When Pd₆BeIn₂ (P6̄2m) is calculated with r²SCAN, the calculated density is 10.54 g/cm3, the energy above the convex hull of competing phases is 54 meV per atom, the crystal binding energy relative to isolated atoms is 4.18 eV/atom and the N(E_F) is 0.38 per eV per atom.

When La₄Mg (I4/m) is calculated with r²SCAN, the calculated density is 5.63 g/cm3, the energy above the convex hull of competing phases is 22 meV per atom and the N(E_F) is 1.22 per eV per atom.

When Rb₂UO₄ (I4/mmm) is calculated with r2SCAN+rVV10, the calculated density is 6.02 g/cm3, the energy above the convex hull of competing phases is -97 meV per atom and the crystal binding energy relative to isolated atoms is 5.60 eV/atom.

We ran r²SCAN on CaAuBi (P6₃/mmc) and found that its calculated density is 9.03 g/cm3, its crystal binding energy relative to isolated atoms is 3.32 eV/atom and its N(E_F) is 0.058 per eV per atom.

When La2CuBr (Fm-3m) is calculated with r²SCAN, the calculated density is 6.70 g/cm3, the energy above the convex hull of competing phases is 322 meV per atom, the crystal binding energy relative to isolated atoms is 3.84 eV/atom and the N(E_F) is 1.05 per eV per atom.

We ran r²SCAN on ScCoC (P4₂/mmc) and found that its calculated density is 4.93 g/cm3, its crystal binding energy relative to isolated atoms is 5.84 eV/atom and its N(E_F) is 0.38 per eV per atom.

When CsAg₂Bi (I4₁/amd) is calculated with r2SCAN+rVV10, the calculated density is 5.87 g/cm3, the energy above the convex hull of competing phases is 264 meV per atom and the crystal binding energy relative to isolated atoms is 2.42 eV/atom.

We ran r²SCAN on Ta₄V₈H₅ (P6̄m2) and found that its calculated density is 9.74 g/cm3, its energy above the convex hull of competing phases is 36 meV per atom, its crystal binding energy relative to isolated atoms is 4.92 eV/atom and its N(E_F) is 0.41 per eV per atom.

When Cs₂Al₂S₃Br₂ (P1̄) is calculated with GGA-PBE, the calculated density is 2.87 g/cm3, the energy above the convex hull of competing phases is 2 meV per atom and the crystal binding energy relative to isolated atoms is 3.64 eV/atom.

When Pa2HO3 (P-4m2) is calculated with r²SCAN, the calculated density is 10.50 g/cm3, the crystal binding energy relative to isolated atoms is 6.86 eV/atom and the N(E_F) is 0.245 per eV per atom.

When UTa₄N₄ (I4/m) is calculated with r²SCAN, the calculated density is 14.96 g/cm3, the energy above the convex hull of competing phases is 62 meV per atom, the crystal binding energy relative to isolated atoms is 7.52 eV/atom and the N(E_F) is 0.45 per eV per atom.

When KSnS₂ (R3̄m) is calculated with r²SCAN, the calculated density is 3.61 g/cm3, the energy above the convex hull of competing phases is 121 meV per atom, the crystal binding energy relative to isolated atoms is 3.33 eV/atom and the N(E_F) is 0.88 per eV per atom.

We ran r2SCAN+rVV10 on KCaInSb2 (I-4m2) and found that its calculated density is 4.22 g/cm3 and its crystal binding energy relative to isolated atoms is 2.95 eV/atom.

We ran r²SCAN on TlSnCl₃ (R3c) and found that its calculated density is 4.13 g/cm3, its energy above the convex hull of competing phases is 35 meV per atom and its crystal binding energy relative to isolated atoms is 2.99 eV/atom.

We ran r2SCAN+rVV10 on K₂Ag₂GeS₄ (Fddd) and found that its calculated density is 3.77 g/cm3, its energy above the convex hull of competing phases is -12 meV per atom and its crystal binding energy relative to isolated atoms is 3.52 eV/atom.

We ran r²SCAN on Mg₃(BO₃)F₃ (P6₃/m) and found that its calculated density is 3.02 g/cm3, its energy above the convex hull of competing phases is -21 meV per atom and its crystal binding energy relative to isolated atoms is 5.59 eV/atom. As measured, Mg3(BO3)F3 (P63/m) has a density of 2.98 g/cm³ (fluoborite, natural mineral).